First-principles data

Q: What does r²SCAN shifted to the HSE06 gap give for BaCdLa₂O₅ (I4/mcm, #140)?
A: The long-wavelength refractive index is 2.05, the ε_inf is 4.22, the real part of the complex refractive index at 589 nm is 2.10, the long-wavelength refractive-index anisotropy is 0.006, the birefringence at 589 nm is 0.007 and the Abbe number is 32.

Task: estimate the r²SCAN+rVV10 shifted to the HSE06 gap result for AgIn₅Se₈ (P-42m, #111).
Answer: calculated excess of the optical onset over the energy gap 0.12 eV, direct optical absorption onset E_onset at 10 μm⁻¹ 2.63 eV, absorption coefficient at 589 nm from direct transitions 4.8 per μm and limiting efficiency of a 0.5-micrometre-thick solar cell based on the direct absorption spectrum 28.0 %

Task: estimate the PET-OMat-S+D3(BJ) (machine-learned potential) result for ordered Sn₀.₃₇₅Ge₀.₃₁₂₅Si₀.₃₁₂₅ (P3m1, #156).
Answer: isotropic shear modulus μ (Hill approximation) 33.44 GPa, modulus of elasticity (Hill average) 80.52 GPa, single-crystal elastic constant C11 89.16 GPa, single-crystal elastic constant C12 26.85 GPa, single-crystal elastic constant C13 14.78 GPa and single-crystal elastic constant C33 117.9 GPa

Q: What does r²SCAN with HSE06 band edges give for substitutional F on the O site (FO) in Bi₆O₁₅P₂Zn (C2, #5) (Wyckoff position 4c at (0.07, 0.91, 0.71), growth conditions giving the defect its lowest formation energy)?
A: The defect formation energy at mid-gap is -0.44 eV.

Task: estimate the HISS result for Fr₂Ni₃Te₄ (Fmmm, #69).
Answer: calculated direct gap Eg,dir 2.214 eV and harmonic mean of the directional hole effective masses 0.558 mₑ

Q: What does DFT-LDA give for CdI2-type Cl₂Ti?
A: The E_f is -1.75 eV/atom.
Experiment gives it a formation enthalpy of -513.8 kJ/mol, or -1.775 eV/atom (298 K).

Q: What does r²SCAN give for the (11-20) facet of Hf₃N₄Nb (R-3m, #166) (4.7 Å thick)?
A: The electronic density of states near the Fermi level (within about 0.2 eV) is 0.696 states/eV per atom.

Task: estimate the HISS result for Cd₂GeSb₄Si (I-4, #82) (at 3 gigapascals).
Answer: calculated VBM–CBM gap 1.07 eV

Q: What does r²SCAN+SOC give for D022 NbNi₃ (ε_[110] = +0.5%, uniaxial)?
A: The calculated VBM–CBM gap is 0.00 eV.

Q: What does r²SCAN give for TaPt6Zn (P4/mmm)?
A: The ħω_p (intraband, unscreened) is 3.46 eV, the lowest of the three principal unscreened plasma energies is 3.40 eV, the solar energy absorption of an opaque layer is 40 %, the luminous transmittance of a 10 nm thick film is 12 %, the width of the hyperbolic frequency range is 0.00 eV and the ⟨ε2^inter⟩ (800–2500 nm) is 33.

Task: estimate the GGA-PBEsol result for Al₃AuSi₂Y₃ (P-62m, #189).
Answer: electrical resistivity at 300 K 77.2 μΩ-cm

Task: estimate the r²SCAN with HSE06 band edges result for O vacancy in Li6Ho(BO3)3 (P21/c) (site 4e at 0.41 0.55 0.32) (remark: 4f levels left out).
Answer: (+2/+1) defect level above the top of the valence band 3.02 eV, (+2/+1) defect level below the bottom of the conduction band 3.57 eV, (+1/0) defect level above the top of the valence band 3.38 eV, (+1/0) defect level below the bottom of the conduction band 3.21 eV, (0/-1) defect level above the top of the valence band 6.12 eV and (0/-1) defect level below the bottom of the conduction band 0.47 eV

Q: What does HSE06+BSE give for cubic O₂Zn?
A: The binding energy of the first direct exciton is 1.100 eV, the spectral position of the lowest-energy bright exciton is 3.496 eV and the BSE refractive index at 589 nm is 1.912.

Task: estimate the r²SCAN result for CoNi₄Ru (C2/m, #12).
Answer: shortest Ni–Ni distance 2.46 Å, NN Co–Ni separation 2.48 Å and NN Co–Ru separation 2.51 Å

Task: estimate the r²SCAN result for Cu₆RhSr₂Zn (C2/m, #12).
Answer: real dielectric function ε1(633 nm) -5.5 and ε″(633 nm) 18

Q: What does r²SCAN+rVV10 give for Pn-3m SiC2N4(110) on Pm-3m KTaO3(110)?
A: The shortest interatomic distance across the interface is 1.61 Å.